Calculated properties

Q: What does r2SCAN+rVV10 give for a film of TaN(10-11) (P-62m) on orthorhombic Sc2S3(001)?
A: The shortest interfacial contact distance is 2.09 Å and the dipole-induced potential shift at the interface is -0.27 eV.

Experiment gives SeZn (cubic, F-43m) a zone-centre LO phonon of 253 cm⁻¹ (298 K, Raman scattering).
Task: estimate the r²SCAN result for SeZn [R3m].
Answer: vibrational frequency with the highest IR intensity 205 1/cm, IIR of the strongest band 150 km/mol, total infrared intensity 342 km/mol and frequency of the highest polar LO mode 249 1/cm

Task: estimate the MACE-MPA-0 (machine-learned potential) result for MnCoZn6 [Fm-3m].
Answer: formation enthalpy -0.02 eV/atom

Task: estimate the r2SCAN+U result for H2KO6P2V [Cmc21].
Answer: valence band edge splitting ΔEv between spin channels 1.64 eV and CBM offset between the two spin channels 1.27 eV